1. LaAuSe₂ (Pnnm), -3% (010) biaxial strain: HSE06 calculated lowest direct band-gap energy E_dir 2.231 eV, E(ε) − E(0) 6.202 meV/atom, average in-plane stress (tensile positive) -1.167 GPa
2. Tb₂Mg (I4/mmm): r2SCAN interstitial electron count per f.u. 0.09
3. C₁₃H₁₂BrF₃O₂ (P2₁): r²SCAN+rVV10 calculated minimum vertical gap between the valence and conduction bands 3.41 eV
4. K2NiF4-type K2CoF4 (I4/mmm): LDA magnetization M 0.43 μB/atom
5. Sr₆TiO₈ (Fm3̄m): r2SCAN static dielectric constant ε0 20.7
6. Mg3Au2Ga4 (C2/m): r2SCAN (remark: metallic, and in good metals electrons carry most of the heat) Pugh's ratio B/G 3.44, compressional wave velocity 3.66 km/s, sound velocity vT (shear mode) 1.68 km/s, average speed of sound 1.89 km/s, Debye temperature TD 213 K, minimum lattice thermal conductivity κ_min 0.56 W m⁻¹ K⁻¹
7. HgTl₂Te (R3̄m): r²SCAN+rVV10 effective mass of holes in the a–b plane 0.15 m₀, m*h,∥c 0.60 m₀
8. Y3AlO6 (R-3), electrons: HSE06 + spin-orbit coupling Seebeck coefficient α for a doping density of 1e+18/cm³ at 600 K -762 uV/K, Seebeck coefficient α for a doping density of 1e+19/cm³ at 600 K -564 uV/K, Seebeck coefficient α for a doping density of 1e+20/cm³ at 600 K -366 uV/K, Seebeck coefficient α for a doping density of 1e+21/cm³ at 600 K -171 uV/K
9. Hf3Ti2Ge3 (P63/mcm): r2SCAN principal component of the electric field gradient at the hafnium site -12.3 ×10²¹ V/m², hafnium electric field gradient (EFG) asymmetry parameter 0.50, Hf quadrupolar coupling constant CQ (absolute value) 1002 MHz, max. NQR freq. (Hf) 209 MHz, principal component of the electric field gradient at the titanium site -1.06 ×10²¹ V/m², titanium electric field gradient (EFG) asymmetry parameter 0.00
10. BaZrSiO5 (C2/c), (100) surface, ending in O over O and BaZrSiO, from the bulk band edges: HSE06 surface ionization potential 6.93 eV
11. Sr₂Ag₃AuIn₄ (P4̄m2): r2SCAN principal component of the electric field gradient at the strontium site 0.92 ×10²¹ V/m², strontium electric field gradient (EFG) asymmetry parameter 0.08, Sr quadrupolar coupling constant CQ (absolute value) 6.81 MHz, max. NQR freq. (Sr) 1.13 MHz
12. ordered Mg₀.₅Hg₀.₅O (R3̄m), pressurized to 8 GPa: HSE06 calculated band gap Eg 3.01 eV
13. YHgTe2 (P-1): r²SCAN+rVV10 4d orbital population per Y atom (occupied states) 1.9, 5d orbital population per Hg atom (occupied states) 9.9, normalized first moment of the occupied Hg 5d projected density of states about the VBM -6.57 eV, 5s orbital population per Te atom (occupied states) 1.8, normalized first moment of the occupied Te 5s projected density of states about the VBM -10.71 eV, 5p orbital population per Te atom (occupied states) 4.7
14. AlInGa₂As₃Sb (Amm2): r2SCAN formation energy from the elements -0.36 eV atom⁻¹
15. MAB phase Mn₂AlB₂, absolute temperature 600 K: r2SCAN median mean free path of heat carriers 22 nm, κ-weighted median phonon speed 4.2 km/s, median τ of heat-carrying phonons 5.4 ps
16. orthorhombic WP: r2SCAN lightness (L*) 78, CIELAB a* 1, CIELAB b* (+ yellow, − blue) 4, CIELAB chroma C* 5